{"compound": "Li2Sr6Cd", "space_group": "Fmmm", "method": "r2SCAN meta-GGA", "magnetic moment [μB/atom]": 0.00}